First-principles data

HfTi2Al2, slab cut parallel to the (100) plane, thickness: approx. 7 Å, indexing: ordered cell / WC / DOS within ~0.2 eV of EF 1.242 states/eV per atom
TaNb3Mo4 in Pmm2 / HSE06 / DOS within ~0.2 eV of EF 0.774 states/eV per atom
Hf2CuNi in Amm2, No. 38 / MS0 / DOS within ~0.2 eV of EF 0.926 states/eV per atom / Fermi-surface average of vF 2.332 10⁵ m/s
Ni7Cu2 in P-31m, No. 162, pressurized to 12 GPa / v2-sregTM / DOS within ~0.2 eV of EF 1.123 states/eV per atom / electron spin polarization in an energy window around EF -71.52 % / max. atomic spin moment ms 0.572 μ_B
Zr3N in P6_322, No. 182, keeping the Zr3O lattice / LDA (remark: doubtful: the average over energy may be far from the value at the Fermi level itself, and can even change the other way) / DOS within ~0.2 eV of EF 0.746 states/eV per atom
Ti3VCrN5 in R3m, No. 160 / HSE06 / DOS within ~0.2 eV of EF 0.211 states/eV per atom / electron spin polarization in an energy window around EF -36.11 % / max. atomic spin moment ms 2.513 μ_B
AgPd2Zn in Fm-3m, started as I4/mmm / PBEsol / DOS within ~0.2 eV of EF 0.196 states/eV per atom / Fermi-surface average of vF 9.248 10⁵ m/s / energy relative to the Fm-3m phase -0.05 meV per atom / isotropic Poisson ratio (VRH) 0.390
SrCa2Zn2 in I4/mmm, No. 139, (100) face, d_slab = 4.9 Å / r²SCAN+SOC / DOS within ~0.2 eV of EF 0.689 states/eV per atom
YNiIn in C2/m / PBEsol / DOS within ~0.2 eV of EF 0.645 states/eV per atom / Voigt–Reuss–Hill shear modulus 37.26 GPa / polycrystalline Young's modulus (Hill) 97.44 GPa / isotropic Poisson ratio (VRH) 0.307 / longitudinal sound velocity vl (polycrystalline) 4.307 km/s / polycrystalline transverse sound velocity 2.271 km/s
TaAlB in Cmcm, No. 63 / LDA / DOS within ~0.2 eV of EF 0.342 states/eV per atom
CaMg2Pt2 in I4/mmm, No. 139, keeping the CaMg2Au2 lattice / PBEsol / DOS within ~0.2 eV of EF 0.369 states/eV per atom / Drude ħω_p (rms average over x, y and z) 5.120 eV / intraband plasma frequency ωp (E ∥ ab) 4.136 eV / ħω_p,c 6.665 eV / mean ρ0 × λ over crystal directions 15.19 10⁻¹⁶ Ω m² / basal-plane resistivity scaling figure of merit (ρ0λ) 22.80 10⁻¹⁶ Ω m²
YCoIn5 in P4/mmm, No. 123, uniaxially strained by +2.4% along [001] / BLYP / DOS within ~0.2 eV of EF 0.467 states/eV per atom / strain energy per atom 2.762 meV per atom / uniaxial stress (+ tensile, − compressive) 1.386 GPa
CaCu4P2 in R-3m, No. 166 / optB88-vdW / DOS within ~0.2 eV of EF 0.196 states/eV per atom
TiCu3 in P4/mmm, No. 123 / N12-SX / DOS within ~0.2 eV of EF 0.435 states/eV per atom / Fermi-surface average of vF 7.456 10⁵ m/s
Co2Al3 in P-3m1, No. 164, +2% biaxial (11-20) strain at constant perpendicular cell length / WC / DOS within ~0.2 eV of EF 0.819 states/eV per atom
CsRbV2As4 in F-43m, No. 216 / PBEsol / DOS within ~0.2 eV of EF 0.581 states/eV per atom
Sc3CoIn in P6_3/mmc, No. 194, [1-100] axis strained by -2.4%, remaining dimensions unchanged / r2SCAN / DOS within ~0.2 eV of EF 0.853 states/eV per atom / strain energy per atom 4.462 meV per atom / uniaxial stress (+ tensile, − compressive) -2.801 GPa
W5MoSi2 in P-4m2, No. 115 / HSE12s+SOC / DOS within ~0.2 eV of EF 0.350 states/eV per atom
Ga2PSb in R3m, +2.4% uniaxial strain along [0001], other dimensions held / PBEsol / DOS within ~0.2 eV of EF 0.050 states/eV per atom / strain energy per atom 5.655 meV per atom / uniaxial stress (+ tensile, − compressive) 3.054 GPa
Pd2Al3 in P6_3/mmc, No. 194, pressurized to 6 GPa / r2SCAN / DOS within ~0.2 eV of EF 0.367 states/eV per atom
FeCo2Sn in P4/mmm, No. 123 / optPBE-vdW / DOS within ~0.2 eV of EF 0.814 states/eV per atom / Fermi-surface average of vF 2.610 10⁵ m/s / electron spin polarization in an energy window around EF -48.87 % / max. atomic spin moment ms 2.830 μ_B
CsDyO2 in R-3m, No. 166 / PBEsol+SOC (remark: doubtful: the run may have ended in a false, metastable or unconverged electronic or spin state) / DOS within ~0.2 eV of EF 1.341 states/eV per atom / maximum absolute local orbital moment 2.600 μ_B
HfWAg in P4/nmm / r²SCAN-L / DOS within ~0.2 eV of EF 0.452 states/eV per atom
Ba2Sr6Au in Fm-3m, No. 225, (111) face, d_slab = 14.1 Å / r²SCAN+SOC (remark: doubtful) / DOS within ~0.2 eV of EF 1.258 states/eV per atom
NbPd2Al in P4/mmm, No. 123 / WC / DOS within ~0.2 eV of EF 0.598 states/eV per atom / Fermi-surface average of vF 4.690 10⁵ m/s
Ru6PtNi2 in P-3m1, No. 164 / HSE06 / DOS within ~0.2 eV of EF 0.855 states/eV per atom
TaZr2TiN2 in Amm2, No. 38 / HSE06 / DOS within ~0.2 eV of EF 0.295 states/eV per atom
Ge3Se2S in Amm2, -0.8% biaxial strain in the (001) plane / r²SCAN-L / DOS within ~0.2 eV of EF 0.072 states/eV per atom
Mg3RhGa2 in Immm, No. 71, uniaxially strained by -2% along [100] / r2SCAN / DOS within ~0.2 eV of EF 0.444 states/eV per atom
Ti3In in I4/mmm, -1% uniaxial strain along [001] / rSCAN / DOS within ~0.2 eV of EF 0.820 states/eV per atom / Fermi-surface average of vF 2.636 10⁵ m/s
Sc4S in R-3m, No. 166 / r²SCAN+D3(BJ) / DOS within ~0.2 eV of EF 1.211 states/eV per atom
bcc iron / LDA (VWN) / DOS within ~0.2 eV of EF 0.994 states/eV per atom / Fermi-surface average of vF 4.151 10⁵ m/s / electron spin polarization in an energy window around EF 40.05 % / max. atomic spin moment ms 2.074 μ_B; vs experimental value: ordered moment = 2.175 μB (α, for Fe, 300 K, spin moment)